Calculated properties

* cubic In3GaP4 (P-43m, cubic): PBE+D3 conventional cell volume 199.3 Å³, number of formula units Z 1
* cubic cadmium polonide (CdPo) (F-43m, cubic): r2SCAN+rVV10+SOC conventional cell volume 305.2 Å³, number of formula units Z 4
* AuCd3 (Pm-3m): DFT-PBE conventional cell volume 81.79 Å³, number of formula units Z 1
* monoclinic AgCdAlTe3 (Cm, monoclinic): DFT-HSE06 conventional cell volume 388.3 Å³, number of formula units Z 2
* tetragonal ScGeSb (P4/nmm, tetragonal): r2SCAN+rVV10 conventional cell volume (Z = 2) 128.0 Å³
* tetragonal K2CdGeSe4 (I-42m, tetragonal): PET-OMat-S (machine-learned potential) conventional cell volume 466.1 Å³, number of atoms in the cell 16
* rhombohedral Th3Pt4 (R-3, rhombohedral): DFT-r2SCAN conventional cell volume (hexagonal axes, 42 atoms) 954.7 Å³
* orthorhombic CdIn2GeP4 (Pmn21, orthorhombic): DFT-HSE06 conventional cell volume 385.4 Å³, number of formula units Z 2
* rutile germania: DFT-r2SCAN conventional cell volume (Z = 2) 56.04 Å³, volume per atom 9.341 Å³
* delafossite copper gallium oxide (R-3m, rhombohedral): DFT-PBEsol conventional cell volume (hexagonal axes) 130.6 Å³, number of atoms in the cell 12, volume per atom 10.88 Å³
* monoclinic AlB2N3 (Cm, monoclinic): DFT (LDA) conventional cell volume (12 atoms) 100.8 Å³
* Ca2YZn9 (R-3m): DFT-r2SCAN conventional cell volume (hexagonal axes) 645.8 Å³, number of formula units Z 3
* RbKLiRhH6 (P3m1): r2SCAN+D3(BJ)-ATM+SOC conventional cell volume (Z = 1) 140.6 Å³
* monoclinic Ba4Pt (P2/m, monoclinic): r2SCAN+rVV10 conventional cell volume (Z = 1) 261.8 Å³
* tetragonal Rb2Mg2H4ClF (I4/mmm, tetragonal): DFT-PBEsol conventional cell volume 315.8 Å³, number of formula units Z 2
* antifluorite magnesium silicide: AM05 conventional cell volume 253.4 Å³, number of atoms in the cell 12
* monoclinic K4In2O3 (C2/m, monoclinic): optB86b-vdW conventional cell volume 416.9 Å³, number of formula units Z 2
* orthorhombic GeSi3C4 (Amm2, orthorhombic): PET-MAD-S 1.6 (machine-learned potential) conventional cell volume 171.8 Å³, number of formula units Z 2
* CuPd2F6 (Pbca): DFT-r2SCAN conventional cell volume (36 atoms) 433.1 Å³
* rhombohedral In6BP4As3 (R3m, rhombohedral): r2SCAN+rVV10 conventional cell volume (hexagonal axes) 1035 Å³, number of formula units Z 3, volume per atom 24.64 Å³
* cubic GdGa15As16 (I-43m, cubic): HSEsol conventional cell volume 1470 Å³, number of formula units Z 2
* hexagonal AgAl (P63/m, hexagonal): DFT-r2SCAN conventional cell volume (Z = 6) 214.7 Å³
* trigonal PbSi2 (P3m1, trigonal): DFT-PBE conventional cell volume (12 atoms) 315.2 Å³, volume per atom 26.26 Å³
* rhombohedral Ga2TeSe (R3m, rhombohedral): PET-OMat-S+D3(BJ) (machine-learned potential) conventional cell volume (hexagonal axes) 323.8 Å³, number of atoms in the cell 12, volume per atom 26.99 Å³